DFT results

1. In3Al2P4Bi (R3m): GGA-PBEsol (remark: doubtful) lattice thermal conductivity parallel to c (300 K) 7.571 W/(m·K)